| formula | space group | case | method | E_f [eV] |
|---|---|---|---|---|
| monoclinic GeBi4S7 | Cm, #8 | neutral S self-interstitial, 36-atom cell, from the pure elements | r2SCAN+rVV10 | 0.8 |
| orthorhombic InGa3N2As2 | Cmm2, #35 | neutral missing Ga atom (site 2 of 2), 32-atom cell, from the pure elements | PBEsol | 0.3 |